[r2SCAN+rVV10] trigonal RbTlRe2O8 (P-3m1, trigonal): average electron effective mass = 2.30 m_e
[GGA-PBEsol] rhombohedral ZnCN2 (R-3m, rhombohedral): average electron effective mass = 0.69 m_e
[r2SCAN+rVV10] orthorhombic BaSeS3 (Pnma, orthorhombic): average electron effective mass = 0.71 m_e
[r²SCAN] monoclinic SrAs2O6 (C2/c, monoclinic): average electron effective mass = 0.49 m_e
[r2SCAN+D3(BJ)] rhombohedral Sr3Bi2Se4Te2 (R-3m, rhombohedral): average electron effective mass = 0.21 m_e
[r²SCAN] orthorhombic Ba6Bi2Te3O18 (Immm, orthorhombic): average electron effective mass = 0.54 m_e
[r2SCAN+rVV10] orthorhombic TeSe (Fddd, orthorhombic): average electron effective mass = 0.61 m_e
[r²SCAN] triclinic Ba2GaHP4O14 (P-1, triclinic): average electron effective mass = 0.52 m_e
[r²SCAN] monoclinic Na4Ca2TiP4 (Cc, monoclinic): average electron effective mass = 0.87 m_e
[r²SCAN] monoclinic CaSeO3 (P2_1/c, monoclinic): average electron effective mass = 1.50 m_e
[r2SCAN+U] Sc2CrSbO8 (Cmmm): average electron effective mass = 3.20 m_e
[r²SCAN] BiMnPa2O8 (I-4): average electron effective mass = 8.60 m_e
[r2SCAN+rVV10] orthorhombic RbCu2I3 (Pnma, orthorhombic): average electron effective mass = 0.29 m_e
[GGA-PBEsol] TaNb3O8F4 (Pmm2) (remark: doubtful): average electron effective mass = 0.63 m_e
[r2SCAN+rVV10] orthorhombic K2CdCl4 (Pbam, orthorhombic): average electron effective mass = 0.49 m_e
[TASK] tetragonal Al3PAs2 (I-4m2, tetragonal) (remark: doubtful): average electron effective mass = 0.32 m_e
[r²SCAN] monoclinic CaCN2 (P2_1/c, monoclinic): average electron effective mass = 1.70 m_e
[r²SCAN] rhombohedral NaRuF6 (R-3, rhombohedral): average electron effective mass = 47.00 m_e
[r2SCAN+rVV10] tetragonal K2ZnSnTe4 (I-42m, tetragonal): average electron effective mass = 0.32 m_e
[r2SCAN+rVV10] C6H2Cl3I (P21/c): average electron effective mass = 3.70 m_e
[r²SCAN] monoclinic Ag2NaInBr4 (P2/m, monoclinic): average electron effective mass = 0.51 m_e
[r2SCAN+D3(BJ)] orthorhombic HgSe (Pnma, orthorhombic): average electron effective mass = 0.28 m_e [measured: HgSe (zinc blende, F-43m): electron mass = 0.03 m_e]
[GGA-PBEsol] rhombohedral InB3Al4N8 (R3m, rhombohedral): average electron effective mass = 0.59 m_e
[r2SCAN+U] CeFe3(BO3)4 (R32): average electron effective mass = 40.00 m_e
[LAK] orthorhombic Na2InGaSe4 (Amm2, orthorhombic): average electron effective mass = 0.20 m_e
[r2SCAN+rVV10] triclinic C12H12ClNO3 (P-1, triclinic): average electron effective mass = 3.40 m_e
[r²SCAN] hexagonal ScZn3P3 (P6_3/mmc, hexagonal): average electron effective mass = 0.73 m_e
[LDA] rhombohedral Bi6O8S (R-3, rhombohedral): average electron effective mass = 0.38 m_e
[LDA] orthorhombic OsC4O4 (Ibam, orthorhombic) (remark: doubtful): average electron effective mass = 1.88 m_e
[r2SCAN+rVV10] orthorhombic H4N2SO2 (Fdd2, orthorhombic): average electron effective mass = 0.53 m_e
[GGA-PBEsol] rhombohedral Ca2BiSbO6 (R-3, rhombohedral): average electron effective mass = 0.61 m_e
[r2SCAN+rVV10] monoclinic C14H8Br2 (P2_1, monoclinic): average electron effective mass = 5.90 m_e